Formula & Symmetry & Functional & Remark & Result & experimental value \\
\hline
SrBi$_2$PdO$_6$ (strontium bismuth palladium oxide) & R3 & r2SCAN & - & ΔE$_{hull}$ 126 meV/atom; energy of cohesion 4.10 eV/atom; theoretical density 7.86 g cm⁻³; energy of formation including the spin-orbit interaction -1.267 eV/atom & - \\
NaCaAs (sodium calcium arsenide) & Pnma & r2SCAN & - & ΔE$_{hull}$ 23 meV/atom; energy of cohesion 3.05 eV/atom; theoretical density 3.13 g cm⁻³ & - \\
Ba2ScNpO6 & C2/m & r2SCAN & - & ΔE$_{hull}$ 0.0 meV/atom; energy of cohesion 6.42 eV/atom; theoretical density 7.11 g cm⁻³; energy of formation including the spin-orbit interaction -3.491 eV/atom & - \\
Ba2TbO3Cl & P4/nmm & r2SCAN & 4f levels left out & ΔE$_{hull}$ 0.0 meV/atom; theoretical density 5.93 g cm⁻³ & - \\
C$_{10}$H$_{12}$Cl$_2$O$_4$ & P2$_1$/c & r2SCAN+rVV10 & - & ΔE$_{hull}$ 247 meV/atom; energy of cohesion 4.61 eV/atom; theoretical density 1.59 g cm⁻³ & - \\
AgCdInCl$_6$ (silver cadmium indium chloride) & P$\bar{3}$1c & r2SCAN+rVV10 & - & ΔE$_{hull}$ 5 meV/atom; energy of cohesion 2.94 eV/atom; theoretical density 4.15 g cm⁻³ & - \\
Rb$_4$ScNp$_3$S$_8$ (rubidium scandium neptunium sulfide) & R$\bar{3}$m & r2SCAN+rVV10 & - & ΔE$_{hull}$ 12 meV/atom; energy of cohesion 4.87 eV/atom; theoretical density 5.12 g cm⁻³; energy of formation including the spin-orbit interaction -1.897 eV/atom & - \\
Ag$_2$CdO$_4$Si & I$\bar{4}$ & r2SCAN & - & ΔE$_{hull}$ 73 meV/atom; energy of cohesion 4.32 eV/atom; theoretical density 6.56 g cm⁻³ & - \\
BaIn$_2$P$_2$ (barium indium phosphide) & P2$_1$/c & r2SCAN+rVV10 & - & ΔE$_{hull}$ 35 meV/atom; energy of cohesion 3.66 eV/atom; theoretical density 5.19 g cm⁻³ & - \\
AgKO$_4$P & Pna2$_1$ & r2SCAN & - & ΔE$_{hull}$ 11 meV/atom; energy of cohesion 4.45 eV/atom; theoretical density 3.81 g cm⁻³ & - \\
BeCr$_2$Se$_4$ (beryllium chromium selenide) & Fd$\bar{3}$m & r2SCAN & - & ΔE$_{hull}$ 4 meV/atom; energy of cohesion 3.84 eV/atom; theoretical density 5.31 g cm⁻³ & - \\
NaCa$_2$ScBr$_8$ (sodium calcium scandium bromide) & P2/m & r2SCAN+rVV10 & - & ΔE$_{hull}$ 33 meV/atom; energy of cohesion 3.87 eV/atom; theoretical density 3.58 g cm⁻³ & - \\
Cs3Cu2O4 & Cmcm & r2SCAN & - & ΔE$_{hull}$ 9 meV/atom; energy of cohesion 3.52 eV/atom; theoretical density 5.36 g cm⁻³ & - \\
MnFe$_3$Nb$_8$O$_{24}$ (manganese iron niobium oxide) & P1 & r2SCAN+U & - & ΔE$_{hull}$ 0.0 meV/atom; theoretical density 5.36 g cm⁻³ & - \\
RbMg$_4$BiSb$_2$ (rubidium magnesium bismuth antimonide) & P4/mmm & r2SCAN+rVV10 & - & ΔE$_{hull}$ 19 meV/atom; energy of cohesion 2.57 eV/atom; theoretical density 4.20 g cm⁻³; energy of formation including the spin-orbit interaction -0.534 eV/atom & - \\
H$_2$I$_2$Ni & C2/m & r2SCAN+U+rVV10 & - & ΔE$_{hull}$ 16 meV/atom; theoretical density 4.33 g cm⁻³; energy of formation including the spin-orbit interaction -0.144 eV/atom & - \\
CsAgCdTe$_2$ (cesium silver cadmium telluride) & I$\bar{4}$m2 & r2SCAN+rVV10 & - & ΔE$_{hull}$ 0.0 meV/atom; energy of cohesion 2.78 eV/atom; theoretical density 6.10 g cm⁻³; energy of formation including the spin-orbit interaction -0.718 eV/atom & - \\
Na$_6$PbBr$_8$ (sodium lead bromide) & Fm$\bar{3}$m & r2SCAN+rVV10 & - & ΔE$_{hull}$ 13 meV/atom; energy of cohesion 3.09 eV/atom; theoretical density 3.92 g cm⁻³; energy of formation including the spin-orbit interaction -1.617 eV/atom & - \\
Cs$_3$GaO$_3$ (cesium gallium oxide) & C2/m & r2SCAN & - & ΔE$_{hull}$ 0.0 meV/atom; energy of cohesion 3.62 eV/atom; theoretical density 5.25 g cm⁻³ & - \\
NASICON-type NaO$_{12}$P$_3$Zr$_2$ & - & r2SCAN & - & ΔE$_{hull}$ 0.0 meV/atom; energy of cohesion 6.10 eV/atom; theoretical density 3.17 g cm⁻³ & density 3.21 g/cm³ (single crystal, directly measured density) \\
C$_{14}$H$_{15}$NO & P$\bar{1}$ & r2SCAN+rVV10 & - & ΔE$_{hull}$ 143 meV/atom; energy of cohesion 4.97 eV/atom; theoretical density 1.33 g cm⁻³ & - \\
BiNpBr$_6$ (bismuth neptunium bromide) & C2/m & r2SCAN+rVV10 & - & ΔE$_{hull}$ 77 meV/atom; energy of cohesion 3.35 eV/atom; theoretical density 5.47 g cm⁻³; energy of formation including the spin-orbit interaction -1.227 eV/atom & - \\
SrMoF$_5$ (strontium molybdenum fluoride) & C2/c & r2SCAN+U & - & ΔE$_{hull}$ 51 meV/atom; theoretical density 4.27 g cm⁻³ & - \\
C$_2$H$_2$O$_4$ & Pbca & r2SCAN+rVV10 & - & ΔE$_{hull}$ 95 meV/atom; energy of cohesion 5.02 eV/atom; theoretical density 2.08 g cm⁻³ & - \\